## Al1 Pt3 (I4/mcm)
DFT-PBEsol results
conventional cell volume: 232.7 Å³
number of formula units Z: 4
volume per atom: 14.54 Å³